First-principles data

We ran r2SCAN+D3(BJ) on ReMo2S3Se3 (P3m1) and found that its volume of the unit cell is 170.7 Å³, its number of formula units Z is 1 and its volume per atom is 18.97 Å³.